{"compound": "ZnRh5Nb4", "space_group": "P4/mmm, tetragonal", "method": "DFT (r2SCAN)", "energy above hull [meV/atom]": 44, "cohesive energy [eV/atom]": 5.90, "states at Fermi level [per eV per atom]": 0.76, "unenhanced Sommerfeld coefficient [mJ/(mol K²)]": 18.0, "density [g/cm³]": 10.4}
{"compound": "CrMoV6", "space_group": "Cmmm, orthorhombic", "method": "DFT (r2SCAN)", "energy above hull [meV/atom]": 35, "cohesive energy [eV/atom]": 4.66, "states at Fermi level [per eV per atom]": 1.16, "unenhanced Sommerfeld coefficient [mJ/(mol K²)]": 21.92, "density [g/cm³]": 7.03}
{"compound": "AlTa5", "space_group": "Cmmm, orthorhombic", "method": "DFT (r2SCAN)", "energy above hull [meV/atom]": 72, "cohesive energy [eV/atom]": 7.32, "states at Fermi level [per eV per atom]": 0.93, "unenhanced Sommerfeld coefficient [mJ/(mol K²)]": 13.08, "density [g/cm³]": 14.62, "formation energy with spin-orbit coupling [eV/atom]": -0.091}
{"compound": "GaPt2Mg6", "space_group": "Immm, orthorhombic", "method": "DFT (r2SCAN)", "energy above hull [meV/atom]": 80, "cohesive energy [eV/atom]": 3.23, "states at Fermi level [per eV per atom]": 0.41, "unenhanced Sommerfeld coefficient [mJ/(mol K²)]": 8.64, "density [g/cm³]": 5.69, "formation energy with spin-orbit coupling [eV/atom]": -0.500}
{"compound": "Sn2Ba8P", "space_group": "C2/m, monoclinic", "method": "DFT (r2SCAN)", "energy above hull [meV/atom]": 65, "cohesive energy [eV/atom]": 3.02, "states at Fermi level [per eV per atom]": 0.39, "unenhanced Sommerfeld coefficient [mJ/(mol K²)]": 10.1, "density [g/cm³]": 4.65, "formation energy with spin-orbit coupling [eV/atom]": -0.639}
{"compound": "Rh2YBa3O9", "space_group": "P-3m1, trigonal", "method": "DFT (r2SCAN)", "energy above hull [meV/atom]": 11, "cohesive energy [eV/atom]": 5.43, "states at Fermi level [per eV per atom]": 0.32, "unenhanced Sommerfeld coefficient [mJ/(mol K²)]": 11.4, "density [g/cm³]": 6.78}
{"compound": "Ga4Pt3MnCa2", "space_group": "P-4m2, tetragonal", "method": "DFT (r2SCAN)", "energy above hull [meV/atom]": 28, "cohesive energy [eV/atom]": 4.40, "states at Fermi level [per eV per atom]": 0.47, "unenhanced Sommerfeld coefficient [mJ/(mol K²)]": 11.0, "density [g/cm³]": 8.86, "formation energy with spin-orbit coupling [eV/atom]": -0.802}
{"compound": "Ni6SiSb", "space_group": "P4/mmm, tetragonal", "method": "DFT (r2SCAN)", "energy above hull [meV/atom]": 32, "cohesive energy [eV/atom]": 4.64, "states at Fermi level [per eV per atom]": 0.45, "unenhanced Sommerfeld coefficient [mJ/(mol K²)]": 8.56, "density [g/cm³]": 9.07, "formation energy with spin-orbit coupling [eV/atom]": -0.248}
{"compound": "Ga2Zn5Ag4", "space_group": "P2/m, monoclinic", "method": "DFT (r2SCAN)", "energy above hull [meV/atom]": 63, "cohesive energy [eV/atom]": 2.21, "states at Fermi level [per eV per atom]": 0.22, "unenhanced Sommerfeld coefficient [mJ/(mol K²)]": 5.7, "density [g/cm³]": 8.56}
{"compound": "U3CuK2S8", "space_group": "R3m, rhombohedral", "method": "r2SCAN+rVV10", "energy above hull [meV/atom]": 115, "cohesive energy [eV/atom]": 4.96, "states at Fermi level [per eV per atom]": 0.13, "unenhanced Sommerfeld coefficient [mJ/(mol K²)]": 4.3, "density [g/cm³]": 4.43, "formation energy with spin-orbit coupling [eV/atom]": -1.496}
{"compound": "Cs2RbOs3O12", "space_group": "R-3m", "method": "DFT (r2SCAN)", "energy above hull [meV/atom]": 30, "cohesive energy [eV/atom]": 4.73, "states at Fermi level [per eV per atom]": 0.12, "unenhanced Sommerfeld coefficient [mJ/(mol K²)]": 5.0, "density [g/cm³]": 6.38, "formation energy with spin-orbit coupling [eV/atom]": -1.367}
{"compound": "Zn4PtZr5", "space_group": "P4/mmm, tetragonal", "method": "DFT (r2SCAN)", "energy above hull [meV/atom]": 49, "cohesive energy [eV/atom]": 4.45, "states at Fermi level [per eV per atom]": 0.59, "unenhanced Sommerfeld coefficient [mJ/(mol K²)]": 14.0, "density [g/cm³]": 8.23, "formation energy with spin-orbit coupling [eV/atom]": -0.448}
{"compound": "Zr2Hf3P2", "space_group": "C2/m, monoclinic", "method": "DFT (r2SCAN)", "energy above hull [meV/atom]": 71, "cohesive energy [eV/atom]": 6.25, "states at Fermi level [per eV per atom]": 0.74, "unenhanced Sommerfeld coefficient [mJ/(mol K²)]": 12.25, "density [g/cm³]": 9.64, "formation energy with spin-orbit coupling [eV/atom]": -0.934}
{"compound": "Zn9Ag2La", "space_group": "R-3m, rhombohedral", "method": "DFT (r2SCAN)", "energy above hull [meV/atom]": 69, "cohesive energy [eV/atom]": 2.08, "states at Fermi level [per eV per atom]": 0.23, "unenhanced Sommerfeld coefficient [mJ/(mol K²)]": 6.6, "density [g/cm³]": 7.95}
{"compound": "AgLa2Sb4", "space_group": "P-4m2, tetragonal", "method": "r2SCAN+rVV10", "energy above hull [meV/atom]": 71, "cohesive energy [eV/atom]": 4.13, "states at Fermi level [per eV per atom]": 0.45, "unenhanced Sommerfeld coefficient [mJ/(mol K²)]": 7.42, "density [g/cm³]": 7.16, "formation energy with spin-orbit coupling [eV/atom]": -0.875}
{"compound": "ZrNb2Al2", "space_group": "P4/mbm", "method": "DFT (r2SCAN)", "energy above hull [meV/atom]": 63, "cohesive energy [eV/atom]": 5.51, "states at Fermi level [per eV per atom]": 0.59, "unenhanced Sommerfeld coefficient [mJ/(mol K²)]": 6.90, "density [g/cm³]": 6.07}
{"compound": "CaSnSb2", "space_group": "I4/mcm", "method": "r2SCAN+rVV10", "energy above hull [meV/atom]": 37, "cohesive energy [eV/atom]": 3.35, "states at Fermi level [per eV per atom]": 0.21, "unenhanced Sommerfeld coefficient [mJ/(mol K²)]": 1.96, "density [g/cm³]": 5.78, "formation energy with spin-orbit coupling [eV/atom]": -0.528}
{"compound": "Ga3V2Ti4C3", "space_group": "C2/c, monoclinic", "method": "DFT (r2SCAN)", "energy above hull [meV/atom]": 0.0, "cohesive energy [eV/atom]": 5.73, "states at Fermi level [per eV per atom]": 0.44, "unenhanced Sommerfeld coefficient [mJ/(mol K²)]": 12.6, "density [g/cm³]": 5.78}
{"compound": "FePd3Au2", "space_group": "Cmmm", "method": "DFT (r2SCAN)", "energy above hull [meV/atom]": 0.0, "cohesive energy [eV/atom]": 4.11, "states at Fermi level [per eV per atom]": 0.40, "unenhanced Sommerfeld coefficient [mJ/(mol K²)]": 5.70, "density [g/cm³]": 13.74, "formation energy with spin-orbit coupling [eV/atom]": -0.150}
{"compound": "PdRhSrGe2", "space_group": "P4/nmm, tetragonal", "method": "DFT (r2SCAN)", "energy above hull [meV/atom]": 30, "cohesive energy [eV/atom]": 4.58, "states at Fermi level [per eV per atom]": 0.35, "unenhanced Sommerfeld coefficient [mJ/(mol K²)]": 4.20, "density [g/cm³]": 7.64}
{"compound": "VNbCP", "space_group": "P63mc, hexagonal", "method": "DFT (r2SCAN)", "energy above hull [meV/atom]": 49, "cohesive energy [eV/atom]": 6.33, "states at Fermi level [per eV per atom]": 0.40, "unenhanced Sommerfeld coefficient [mJ/(mol K²)]": 3.76, "density [g/cm³]": 6.28}
{"compound": "Au2Ba3", "space_group": "R-3c, rhombohedral", "method": "DFT (r2SCAN)", "energy above hull [meV/atom]": 8, "cohesive energy [eV/atom]": 3.24, "states at Fermi level [per eV per atom]": 0.64, "unenhanced Sommerfeld coefficient [mJ/(mol K²)]": 7.55, "density [g/cm³]": 6.05, "formation energy with spin-orbit coupling [eV/atom]": -0.640}
{"compound": "Ca4Rh7Sb6", "space_group": "Im-3m", "method": "DFT (r2SCAN)", "energy above hull [meV/atom]": 0.0, "cohesive energy [eV/atom]": 4.46, "states at Fermi level [per eV per atom]": 0.38, "unenhanced Sommerfeld coefficient [mJ/(mol K²)]": 15.5, "density [g/cm³]": 8.00, "formation energy with spin-orbit coupling [eV/atom]": -0.825}
{"compound": "TiAl2Ge", "space_group": "I4/mmm", "method": "DFT (r2SCAN)", "energy above hull [meV/atom]": 25, "cohesive energy [eV/atom]": 4.32, "states at Fermi level [per eV per atom]": 0.44, "unenhanced Sommerfeld coefficient [mJ/(mol K²)]": 4.20, "density [g/cm³]": 4.67}